Simulation summary

[r2SCAN with spin–orbit coupling] pavonite (AgBi3S5), hole carriers (remark: The undoped crystal's own electrons and holes change the coefficient by 10 μV/K or more up to 10¹⁹ per cm³ at 600 K and up to 10²⁰ at 900 K, and the second set's often at heavier doping and lower temperature too. Those values, of which some even have their sign reversed, hang on the gap, and on giving electrons and holes the same relaxation time. r2SCAN usually makes a gap too narrow): max. power factor/τ (T = 300 K) = 14 ×10¹⁰ W/(m K² s), max. power factor/τ (T = 600 K) = 28 ×10¹⁰ W/(m K² s), max. power factor/τ (T = 900 K) = 36 ×10¹⁰ W/(m K² s)
[HSE06 with spin–orbit coupling] orthorhombic iron disulphide, electrons as charge carriers: max. power factor/τ (T = 300 K) = 8.1 ×10¹⁰ W/(m K² s)
[HSE06 with spin–orbit coupling] LaPdScSe3 (P2_1/m), hole carriers: max. power factor/τ (T = 300 K) = 4.1 ×10¹⁰ W/(m K² s), max. power factor/τ (T = 600 K) = 9.7 ×10¹⁰ W/(m K² s), max. power factor/τ (T = 900 K) = 12 ×10¹⁰ W/(m K² s)
[HSE06 with spin–orbit coupling] AgAl2CuS4 (I-42m), electrons as charge carriers: max. power factor/τ (T = 300 K) = 2.1 ×10¹⁰ W/(m K² s), max. power factor/τ (T = 600 K) = 5.6 ×10¹⁰ W/(m K² s), max. power factor/τ (T = 900 K) = 11 ×10¹⁰ W/(m K² s)
[r2SCAN with spin–orbit coupling] holmium niobate (HoNbO4) (C2/c), electrons as charge carriers: max. power factor/τ (T = 300 K) = 18 ×10¹⁰ W/(m K² s), max. power factor/τ (T = 600 K) = 36 ×10¹⁰ W/(m K² s), max. power factor/τ (T = 900 K) = 41 ×10¹⁰ W/(m K² s)
[r2SCAN with spin–orbit coupling] As4HfNi3PdTiZr (Pm), electrons as charge carriers (remark: The undoped crystal's own electrons and holes change the coefficient by 10 μV/K or more up to 10²¹ per cm³ at 300 K, up to 10²¹ at 600 K and up to 10²¹ at 900 K, and the second set's often at heavier doping and lower temperature too. Those values hang on the overlap, and on giving electrons and holes the same relaxation time. r2SCAN can close a real gap. HSE06 gives these bands no gap): max. power factor/τ (T = 300 K) = 11 ×10¹⁰ W/(m K² s), max. power factor/τ (T = 600 K) = 12 ×10¹⁰ W/(m K² s), max. power factor/τ (T = 900 K) = 7.4 ×10¹⁰ W/(m K² s)
[r2SCAN with spin–orbit coupling] Ag2BaSe2SiTe2 (C2), electrons as charge carriers (remark: The undoped crystal's own electrons and holes change the coefficient by 10 μV/K or more up to 10¹⁸ per cm³ at 600 K and up to 10¹⁹ at 900 K, and the second set's often at heavier doping and lower temperature too. Those values hang on the gap, and on giving electrons and holes the same relaxation time. r2SCAN usually makes a gap too narrow. HSE06 gives these bands a gap of 0.93 eV): largest ratio of power factor to scattering time at 300 K with a thermopower of at least 100 μV/K in magnitude = 2.7 ×10¹⁰ W/(m K² s), largest ratio of power factor to scattering time at 600 K with a thermopower of at least 100 μV/K in magnitude = 7.5 ×10¹⁰ W/(m K² s), largest ratio of power factor to scattering time at 900 K with a thermopower of at least 100 μV/K in magnitude = 20 ×10¹⁰ W/(m K² s)
[r2SCAN with spin–orbit coupling] alarsite (aluminium arsenate), electrons as charge carriers: max. power factor/τ (T = 300 K) = 2.9 ×10¹⁰ W/(m K² s), max. power factor/τ (T = 600 K) = 8.1 ×10¹⁰ W/(m K² s), max. power factor/τ (T = 900 K) = 14 ×10¹⁰ W/(m K² s)
[r2SCAN with spin–orbit coupling] AlBCu2Se4 (I-4), hole carriers: max. power factor/τ (T = 300 K) = 15 ×10¹⁰ W/(m K² s), max. power factor/τ (T = 600 K) = 39 ×10¹⁰ W/(m K² s), max. power factor/τ (T = 900 K) = 54 ×10¹⁰ W/(m K² s)
[HSE06 with spin–orbit coupling] AsBa2InS5 (Cmc2_1), electrons as charge carriers: max. power factor/τ (T = 300 K) = 12 ×10¹⁰ W/(m K² s), max. power factor/τ (T = 600 K) = 23 ×10¹⁰ W/(m K² s), max. power factor/τ (T = 900 K) = 30 ×10¹⁰ W/(m K² s)
[r2SCAN with spin–orbit coupling] As2BK3 (C2/c), hole carriers: largest ratio of power factor to scattering time at 300 K with a thermopower of at least 100 μV/K in magnitude = 4.7 ×10¹⁰ W/(m K² s)
[r2SCAN with spin–orbit coupling] CaGeSr (Pnma), electrons as charge carriers (remark: The undoped crystal's own electrons and holes change the coefficient by 10 μV/K or more up to 10¹⁸ per cm³ at 900 K, and the second set's often at heavier doping and lower temperature too. Those values hang on the gap, and on giving electrons and holes the same relaxation time. r2SCAN usually makes a gap too narrow): max. power factor/τ (T = 300 K) = 7.1 ×10¹⁰ W/(m K² s), max. power factor/τ (T = 600 K) = 22 ×10¹⁰ W/(m K² s), max. power factor/τ (T = 900 K) = 36 ×10¹⁰ W/(m K² s)
[HSE06 with spin–orbit coupling] P4RuSi4 (P1), hole carriers: max. power factor/τ (T = 300 K) = 20 ×10¹⁰ W/(m K² s), max. power factor/τ (T = 600 K) = 41 ×10¹⁰ W/(m K² s), max. power factor/τ (T = 900 K) = 58 ×10¹⁰ W/(m K² s)
[HSE06 with spin–orbit coupling] Cu2S4TaTl (Ama2), hole carriers: max. power factor/τ (T = 300 K) = 13 ×10¹⁰ W/(m K² s), max. power factor/τ (T = 600 K) = 27 ×10¹⁰ W/(m K² s), max. power factor/τ (T = 900 K) = 36 ×10¹⁰ W/(m K² s)
[r2SCAN with spin–orbit coupling] AlCuSTe (Cc), hole carriers: max. power factor/τ (T = 300 K) = 10 ×10¹⁰ W/(m K² s), max. power factor/τ (T = 600 K) = 27 ×10¹⁰ W/(m K² s), max. power factor/τ (T = 900 K) = 42 ×10¹⁰ W/(m K² s)
[HSE06 with spin–orbit coupling] BiAlS3 (P21/c), holes: max. power factor/τ (T = 300 K) = 14 ×10¹⁰ W/(m K² s), max. power factor/τ (T = 600 K) = 27 ×10¹⁰ W/(m K² s)
[HSE06 with spin–orbit coupling] Péligot's salt (KCrO3Cl) (P2_1/c), electrons as charge carriers (remark: The electrons are so heavy that they may hop rather than move in bands, which the calculation assumes): max. power factor/τ (T = 300 K) = 4.3 ×10¹⁰ W/(m K² s), max. power factor/τ (T = 600 K) = 4.9 ×10¹⁰ W/(m K² s), max. power factor/τ (T = 900 K) = 4.5 ×10¹⁰ W/(m K² s)
[HSE06 with spin–orbit coupling] Ba3YIrO6 (R-3c), electrons: max. power factor/τ (T = 300 K) = 15 ×10¹⁰ W/(m K² s), max. power factor/τ (T = 600 K) = 39 ×10¹⁰ W/(m K² s), max. power factor/τ (T = 900 K) = 50 ×10¹⁰ W/(m K² s)
[HSE06 with spin–orbit coupling] Cu2CdSnTe2S2 (Fmm2), electrons: largest ratio of power factor to scattering time at 300 K with a thermopower of at least 100 μV/K in magnitude = 2.8 ×10¹⁰ W/(m K² s)
[r2SCAN with spin–orbit coupling] Sr3Al3N5 (P-1), electrons: max. power factor/τ (T = 300 K) = 2.4 ×10¹⁰ W/(m K² s), max. power factor/τ (T = 600 K) = 6.4 ×10¹⁰ W/(m K² s), max. power factor/τ (T = 900 K) = 11 ×10¹⁰ W/(m K² s)
[r2SCAN with spin–orbit coupling] AgAlGeTe4 (I-4), electrons as charge carriers (remark: The undoped crystal's own electrons and holes change the coefficient by 10 μV/K or more up to 10¹⁸ per cm³ at 600 K and up to 10¹⁹ at 900 K, and the second set's often at heavier doping and lower temperature too. Those values hang on the gap, and on giving electrons and holes the same relaxation time. r2SCAN usually makes a gap too narrow. HSE06 gives these bands a gap of 0.88 eV): largest ratio of power factor to scattering time at 300 K with a thermopower of at least 100 μV/K in magnitude = 2.5 ×10¹⁰ W/(m K² s), largest ratio of power factor to scattering time at 600 K with a thermopower of at least 100 μV/K in magnitude = 6.7 ×10¹⁰ W/(m K² s), largest ratio of power factor to scattering time at 900 K with a thermopower of at least 100 μV/K in magnitude = 13 ×10¹⁰ W/(m K² s)
[r2SCAN with spin–orbit coupling] scandium carbodiimide (Sc2(CN2)3) (R-3c), hole carriers: max. power factor/τ (T = 300 K) = 40 ×10¹⁰ W/(m K² s), max. power factor/τ (T = 600 K) = 46 ×10¹⁰ W/(m K² s), max. power factor/τ (T = 900 K) = 44 ×10¹⁰ W/(m K² s)
[r2SCAN with spin–orbit coupling] Ga2Ge2O7 (P2_1/c), electrons as charge carriers: max. power factor/τ (T = 300 K) = 2.3 ×10¹⁰ W/(m K² s), max. power factor/τ (T = 600 K) = 6.4 ×10¹⁰ W/(m K² s), max. power factor/τ (T = 900 K) = 12 ×10¹⁰ W/(m K² s)
[r2SCAN with spin–orbit coupling] SrGe3S4 (Pm), electrons (remark: The undoped crystal's own electrons and holes change the coefficient by 10 μV/K or more up to 10¹⁸ per cm³ at 900 K, and the second set's often at heavier doping and lower temperature too. Those values hang on the gap, and on giving electrons and holes the same relaxation time. r2SCAN usually makes a gap too narrow. HSE06 gives these bands a gap of 1.19 eV): max. power factor/τ (T = 300 K) = 5.0 ×10¹⁰ W/(m K² s), max. power factor/τ (T = 600 K) = 9.8 ×10¹⁰ W/(m K² s), max. power factor/τ (T = 900 K) = 14 ×10¹⁰ W/(m K² s)